Computed values

At the DFT (r2SCAN) level, BaCa6Mg2 [C2/m, #12] shows a unit-cell volume (Z = 2) of 729.2 Å³.

According to DFT (r2SCAN), Bi2AlS4I [C2/m] has a unit-cell volume of 423.2 Å³, a number of atoms in the cell of 16 and a volume per atom of 26.45 Å³.

According to DFT (r2SCAN), LiAgBi [P63/mmc] has a unit-cell volume of 133.1 Å³ and a number of formula units Z of 2.

According to DFT (LDA), CrGa2Mn [Fm-3m, #225] has a unit-cell volume (Z = 4) of 197.5 Å³.

According to PET-OMAD-S (machine-learned potential), Al2MoRu3 [P4/mmm, #123] has a unit-cell volume (6 atoms) of 81.42 Å³ and a volume per atom of 13.57 Å³.

At the revPBE level, strontium thiogallate (SrGa2S4) [Fddd, #70] shows a unit-cell volume of 5649 Å³ and a number of formula units Z of 32.

At the DFT (r2SCAN) level, Gd2MoO6 [Ccce] shows a unit-cell volume of 481.0 Å³ and a number of atoms in the cell of 36.

According to DFT (PBEsol), AgCuIn2Te4 [I-42m, #121] has a unit-cell volume (Z = 2) of 499.6 Å³.

At the DFT (LDA) level, wurtzite lithium chloride shows a unit-cell volume of 75.51 Å³ and a number of formula units Z of 2.

According to DFT (LDA), GaSb4P2As3 [Imm2] has a unit-cell volume of 536.5 Å³ and a number of atoms in the cell of 20.

According to DFT (PBE), BaPtGe3 [I4mm] has a unit-cell volume (10 atoms) of 221.5 Å³ and a volume per atom of 22.15 Å³.

According to r2SCAN+rVV10, CrF4K2S2 [C2/m, #12] has a unit-cell volume of 640.8 Å³, a number of atoms in the cell of 36 and a volume per atom of 17.80 Å³.

At the RPBE level, orthorhombic lanthanum rhodate shows a unit-cell volume of 262.4 Å³ and a number of atoms in the cell of 20.

At the DFT (LDA) level, V6FeNi [Pm-3] shows a unit-cell volume (Z = 1) of 94.87 Å³ and a volume per atom of 11.86 Å³.

According to DFT (r2SCAN), Hf3Si2 [P4/mbm, #127] has a unit-cell volume of 179.3 Å³ and a number of formula units Z of 2.

According to r2SCAN+rVV10, Hg6Po4S4Si [F-43m, #216] has a unit-cell volume of 1835 Å³ and a number of formula units Z of 4.